[DFT (r2SCAN)] TiV₂Mo (space group Immm): stiffness coefficient c11 = 277 GPa, stiffness coefficient c12 = 120 GPa, stiffness coefficient c13 = 100 GPa, stiffness coefficient c22 = 247 GPa, stiffness coefficient c23 = 137 GPa, stiffness coefficient c33 = 237 GPa
[DFT (r2SCAN)] CaMg₁₄Ti (space group P-6m2): ΔEf = 0.06 eV per atom
[r2SCAN with HSE06 band edges] Li₂TaNbO₆ (space group R3), point defect Hᵢ: (+/0) charge transition level above the VBM = 4.20 eV, (+/0) charge transition level below the CBM = 0.90 eV
[DFT (r2SCAN)] B₆TeO₁₂ (space group R-3): shear elastic modulus = 25 GPa, elastic modulus (E) = 55 GPa
[r2SCAN+rVV10 with HSE06 band edges] SnS2 on WSe2: conduction band offset (SnS₂ relative to WSe₂) = -1.35 eV
[r2SCAN+U+rVV10 shifted to the HSE06 gap] CsAgFe₂Br₈ (space group P-3): computed onset energy in excess of the band gap Eg = 0.00 eV, E_onset (direct absorption, α = 10/μm) = 2.60 eV, α_direct at λ = 589 nm = 0.00 per μm, theoretical maximum power conversion efficiency of a 0.5 μm thick solar cell from direct absorption = 12.4 %
[DFT (r2SCAN)] O3-NaTiS2 (space group R-3m): mean Na Bader volume = 8.7 Å^3, mean Ti Bader volume = 9.7 Å^3, mean S Bader volume = 27.5 Å^3
[DFT-PBEsol] Na2ScMnO4 (space group P2/m): mean atomic volume = 11.0 A^3/atom